| crystal | space group | functional | remark | result |
|---|---|---|---|---|
| InSbTe4 | C2/m | r2SCAN+rVV10 | - | shear modulus 13.9 GPa; Young's modulus 38.0 GPa; Poisson ratio 0.36; density 6.65 g/cm³; hydrostatic bulk modulus 43.1 GPa; universal anisotropy index 2.7 |
| a-Al0.73Si0.22Ba0.05O1.585 | - | r2SCAN+rVV10 | a learned potential made the glass | electronic dielectric constant 2.66; static dielectric constant 8.10 |